First-principles data

Hf<sub>3</sub>SiO<sub>8</sub> (space group P-43m) by r²SCAN+rVV10 with HSE06's edges -> r2SCAN+rVV10 Schottky barrier (E<sub>CBM</sub> − E<sub>F</sub>) against Al(111) using HSE06 band edges 2.00 eV, Φ<sub>Bp</sub> at the interface with Al(111) (r2SCAN+rVV10 with HSE06 band edges) 4.06 eV
Ta<sub>2</sub>Ti<sub>4</sub>C<sub>3</sub>S<sub>3</sub> (space group C2/c) by DFT-r2SCAN -> 3d-projected local density of states at the Fermi level per eV per titanium atom 0.75, 5d-projected local density of states at the Fermi level per eV per tantalum atom 0.44, 2p-projected local density of states at the Fermi level per eV per carbon atom 0.056, 3p-projected local density of states at the Fermi level per eV per sulfur atom 0.082
GaGe2Sb (space group I-42d) by HISS (remark: doubtful) -> theoretical lowest direct band-gap energy E<sub>dir</sub> 0.747 eV
V<sub>2</sub>P<sub>3</sub>O<sub>12</sub> (space group P-1) by r²SCAN+U -> u<sub>rms</sub>(O) along a at 298 K 0.101 Å, rms displacement u<sub>rms</sub> of O along [010] at T = 298 K 0.101 Å, square root of the c-axis mean-square displacement (MSD) of O at 298 K 0.106 Å
Rh(001) bonded to CaO(001) by r²SCAN+rVV10 -> interlayer distance at the interface 2.46 Å
strontium hafnium sulfide (Sr<sub>2</sub>Hf<sub>3</sub>S<sub>8</sub>) (space group C2/m) by r²SCAN+rVV10 and r²SCAN -> peak center of the strongest Raman line 80 cm⁻¹, strongest Raman peak area as % of total spectral area 15, differential Raman cross section per unit volume of the strongest line 320 ×10⁻⁹ per cm per sr, Raman efficiency (total) 2100 ×10⁻⁹ per cm per sr, average electronic permittivity ε<sub>el</sub> 5.70
ordered ZnGeAs<sub>0.5</sub>P<sub>1.5</sub> (space group C2), H at an interstitial site (H<sub>i</sub>), in the growth environment that most promotes this defect by r²SCAN with HSE06 band edges -> E<sub>f</sub>(q = +1, E<sub>F</sub> = E<sub>VBM</sub>) 0.94 eV, E<sub>f</sub>(q = -1, E<sub>F</sub> = E<sub>VBM</sub>) 3.13 eV
tetragonal SiS2 (space group I-42d), Ni substituting for Si, 1 in 8 by r²SCAN+SOC -> net spin magnetic moment per cell 1.998 μB, maximum spin magnetic moment on a single atom 0.964 μB, maximum absolute site-resolved orbital moment m<sub>orb</sub> 0.034 μB
Al<sub>8</sub>Ga<sub>4</sub>PtCoY<sub>2</sub> (space group I4/mmm) by DFT-r2SCAN -> mean atomic volume 18 Å³/atom
intermetallic Zr<sub>2</sub>Ga (space group I4/mcm) by DFT-r2SCAN -> product of resistivity and electron mean free path along the least favourable axis 15.0 ×10⁻¹⁶ Ω m²
15R-MnBaO<sub>3</sub>, neutral Ba vacancy defect (Vac<sub>Ba</sub>), 6c site (0, 0, 0.13), under Ba-rich conditions by r²SCAN+U -> ΔE<sub>f</sub> 9.8 eV
MgScPdCu (space group F-43m) by MACE-MPA-0 (machine-learned potential) -> ΔH<sub>f</sub> -0.5 eV per atom
PbUTaS6 (space group P-31c) by r²SCAN+rVV10 -> net magnetization 0.0 Bohr magnetons per atom
Ga<sub>4</sub>BAs<sub>5</sub> (space group I-4m2), uniaxial strain ε = -2% along [100] by DFT-HSE06 -> theoretical E<sub>g</sub> 1.1 eV
intermetallic Zr<sub>2</sub>Nb<sub>5</sub>In (space group P4/mmm) by r²SCAN with the coupling to phonons -> electronic heat capacity coefficient γ<sub>el</sub> (r2SCAN functional) 46.99 mJ/(mol K²)
RbGaN<sub>4</sub>H<sub>8</sub> (space group P4/n) by r²SCAN+rVV10 -> electron effective mass m* 0.41 mₑ
tantalum platinum selenide (Ta<sub>2</sub>Pt<sub>3</sub>Se<sub>8</sub>) (space group Pbam), Pt-on-Ta antisite defect (Pt<sub>Ta</sub>), in the growth environment that most promotes this defect by r²SCAN with HSE06 band edges -> defect formation energy E^f for a mid-gap Fermi level 2.35 eV
potassium nickel chloride (KNiCl<sub>3</sub>) (space group P6<sub>3</sub>cm), (11-20) surface, top layer KCl, then 2 Cl by r²SCAN+U -> E<sub>surf</sub> 0.1 J m⁻²
non-crystalline silicon-antimony-tellurium (32 at.% Si, 30 at.% Sb and 38 at.% Te) by r²SCAN with HSE06's shift (remark: a learned potential made the glass) -> refractive index n at λ = 1550 nm 4.261
BaCrTeO6 (space group C2) by DFT-r2SCAN -> mean Cr spin magnetic moment including the spin polarization it induces 2 μB
potassium gold selenide (KAuSe<sub>2</sub>) (space group P4/mbm), (100)-plane biaxial strain: -3%, cell clamped out of plane by BEEF-vdW -> ΔE vs. the undeformed cell 11.74 meV/atom, average in-plane normal stress (+ tensile, − compressive) -2.208 GPa
lanthanum rhenium silicide (LaRe<sub>2</sub>Si<sub>2</sub>) (space group Imma) by DFT-r2SCAN -> real part of the dielectric function at 633 nm 15, ε<sub>2</sub> at 633 nm 19
TiSiAs (space group P4/nmm) by DFT-PBEsol -> elastic shear modulus 106 GPa, Young's modulus 253 GPa
AlSrON (space group Pca2<sub>1</sub>) by DFT-r2SCAN -> frequency of the highest phonon mode 853 cm⁻¹, frequency of the uppermost LO branch as q → 0 851 cm⁻¹, mean phonon frequency 376 cm⁻¹, Debye temperature from the first moment of the phonon density of states 721 K, largest gap in the vibrational density of states (VDOS) 52 cm⁻¹, phonon zero-point energy E<sub>ZP</sub> 69.9 meV/atom